Crystal & Space group & Theory & Result \\
\hline
Y$_{3}$Ni$_{6}$Zn$_{5}$ intermetallic & Immm, orthorhombic & r2SCANh & net magnetic moment 0.04 μB per atom \\
LaZrSbO$_{6}$ & P312, trigonal & G₀W₀@r2SCAN & computed excess of the least direct gap over the band gap by G0W0, before the exciton 0.03 eV \\